Computed values

Within PBEsol+DMFT, Co3Pt2 (P-3m1) (+1.5% biaxial strain in the (0001) plane) is found to have a maximum dynamically screened moment of a d shell in the paramagnetic state of 1.210 μB, a maximum short-time (τ = 0) d-shell moment of 1.771 μB and a quasi-particle mass in units of the bare band mass of 2.500.

Within PBEsol+DMFT, Hf$_2$ReMn$_3$ (No. 166) is found to have a maximum dynamically screened moment of a d shell in the paramagnetic state of 1.057 μB, a maximum short-time (τ = 0) d-shell moment of 2.283 μB and a quasi-particle mass in units of the bare band mass of 2.053.

Within PBEsol+DMFT, a neutral S-site vacancy (V$_\text{S}$) (site 1 of 4) in WMo$_2$SnS$_8$ (No. 187) (48-atom cell) is found to have a maximum dynamically screened moment of a d shell in the paramagnetic state of 0.065 μB and a maximum short-time (τ = 0) d-shell moment of 1.739 μB.

Within PBEsol+DMFT, Pd$_3$TeSe$_5$ (No. 156) is found to have a maximum dynamically screened moment of a d shell in the paramagnetic state of 0.052 μB, a maximum short-time (τ = 0) d-shell moment of 0.947 μB and a quasi-particle mass in units of the bare band mass of 1.035.